DFT results

When TiVFe (Cmcm) is calculated with DFT (r2SCAN), the DOS at the Fermi level is 0.59 per eV per atom.

When Al3BNP3 (No. 8) is calculated with PET-MAD-S 1.6 (machine-learned potential), the volume is 15.6 Å³/atom.

We ran DFT (r2SCAN) on HfNbMn2 (No. 139) and found that its plasma frequency ωp is 3.34 eV, its Fermi velocity vF (rms) is 3.75 ×10⁵ m/s, its ρ·λ is 18.2 ×10⁻¹⁶ Ω m², its smallest intraband plasma frequency is 2.30 eV, its largest principal plasma frequency is 3.75 eV and its ρλ along the most favorable axis is 15.0 ×10⁻¹⁶ Ω m².

We ran DFT (r2SCAN) on RbF·H2O (No. 62) and found that its ε(0) is 5.6.

When the (101) surface of SrCuSeF (P4/nmm) (ending in Sr over CuF, from the bulk band edges) is calculated with hybrid DFT (HSE06), the surface ionization energy is 3.03 eV.

We ran DFT (r2SCAN) on BaMgCoGa2 (No. 123) and found that its G-modulus is 41.9 GPa, its elastic modulus is 102 GPa, its Poisson's coefficient ν is 0.21, its density ρ is 5.50 g cm⁻³, its bulk modulus B is 58.9 GPa and its elastic anisotropy (universal index) is 1.2.

We ran DFT (r2SCAN) on CsIO3 (R3m) (at 300 K) and found that its cubic force at classical thermal amplitudes (% of harmonic) is 18, its percentage contribution of four-phonon processes to the scattering of heat-carrying phonons is 19 and its Wigner coherence term as a percentage of total κL is 9.

We ran DFT (r2SCAN) on Ca2TaN3 (No. 36) and found that its CBM effective mass is 0.56 m₀.

We ran r2SCAN+rVV10 on K2BeGeTe4 (No. 121) and found that its density ρ is 4.59 g cm⁻³, its signed distance to the hull of all other phases (positive above) is 14 meV atom⁻¹ and its energy of cohesion is 3.13 eV/atom.

When Mg14ZnCoO16 (No. 123) is calculated with DFT (r2SCAN), the TMF is 179 K, the Curie–Weiss temperature is -169 K, the energy width of the spin-wave spectrum is 32 meV, the speed of the fastest magnons is 21 km s⁻¹ and the spin-wave velocity along the slowest direction is 0.44 km s⁻¹.

We ran DFT (PBEsol) on TaFe2Rh (I4/mmm) (on the lattice of CrFe2Rh) (remark: without LO-TO splitting) and found that its top zone-centre optical mode is 305 cm⁻¹.

When Rh3Pb2Se2 (R-3m) is calculated with DFT (r2SCAN), the dimensionless electron–phonon coupling (EPC) strength λ is 0.48, the relative contribution of the three lowest phonon branches to λ is 27 %, the superconducting critical temperature Tc is 0.60 K, the anisotropic superconducting transition temperature is 0.71 K, the critical temperature Tc estimated with McMillan's equation is 0.69 K and the critical temperature Tc estimated with the Allen–Dynes equation is 0.71 K.

When Th2IrAs2 (No. 194) is calculated with DFT (r2SCAN), the EFG asymmetry parameter η at the Th site is 0.00.

We ran DFT (r2SCAN) on Zr4Bi2Sb (No. 122) and found that its L* value is 72, its CIE a* is 0.00, its b* coordinate in CIELAB colour space is 3 and its C*ab is 3.

We ran HSE06+SOC on p-type conduction in CuHg2AlTe4 (No. 31) and found that its peak relaxation-time-normalized power factor at 600 K is 13 ×10¹⁰ W/(m K² s) and its peak relaxation-time-normalized power factor at 900 K is 23 ×10¹⁰ W/(m K² s).

When Sr-site Li (LiSr) in Sr2MgSb2 (No. 36) (4a site (0, 0.03, 0), most favorable growth conditions for the defect) is calculated with r2SCAN+rVV10 with HSE06 band edges, the defect formation enthalpy with the Fermi energy at midgap is 0.84 eV.

We ran r2SCAN+U on Na2TiCl4 (No. 55) and found that its Na-projected ⟨ωph⟩ is 140 cm⁻¹, its Ti-projected ⟨ωph⟩ is 189 cm⁻¹ and its Cl-projected ⟨ωph⟩ is 158 cm⁻¹.

We ran DFT (r2SCAN) on Sr2BN2I (No. 11) (at a temperature of 600 K) and found that its median phonon scattering time for heat-carrying modes in the direction of poorest heat conduction is 6.2 ps.

When non-crystalline Ge-Te-S-Se (30 at.% Te, 19 at.% S and 14 at.% Se, balance Ge) is calculated with r2SCAN+rVV10 (remark: a learned potential made the glass), the constant-volume specific heat (harmonic approximation, 100 K) is 0.205 kJ/(kg K), the constant-volume specific heat (harmonic approximation, 150 K) is 0.245 kJ/(kg K), the constant-volume specific heat (harmonic approximation, 200 K) is 0.266 kJ/(kg K), the constant-volume specific heat (harmonic approximation, 250 K) is 0.278 kJ/(kg K), the constant-volume specific heat (harmonic approximation, 300 K) is 0.285 kJ/(kg K) and the constant-volume specific heat (harmonic approximation, 400 K) is 0.292 kJ/(kg K).

When TiNb3 (Fm-3m) is calculated with PBEsol+SOC, the volume is 17.2 Å³/atom.

When USe2Br (Cmcm) is calculated with r2SCAN+rVV10, the avg. Bader charge (U) is 1.99 e, the avg. Bader charge (Se) is -0.73 e and the avg. Bader charge (Br) is -0.53 e.

When La3Fe2Si4 (No. 12) is calculated with DFT (r2SCAN), the DOS at the Fermi level is 0.42 per eV per atom.

When Pd4Au3In (I4/mmm) is calculated with DFT (r2SCAN), the closest Pd–Au contact distance is 2.79 Å and the closest Pd–In contact distance is 2.79 Å.

When Ti3Cu2 (No. 139) (P = 4 GPa) is calculated with DFT (r2SCAN), the lowest optical-branch frequency at the BZ center (negative for an imaginary mode) is 157.7 cm⁻¹.